Simulation summary

Q: What does r2SCAN give for HgI3Rb (space group P-1)?
A: The unit cell volume (Z = 2) is 597.8 Å³ and the volume per atom is 59.78 Å³.

Q: What does r2SCAN give for MnNdSi (space group P4/nmm)?
A: The unit cell volume (Z = 2) is 125.9 Å³.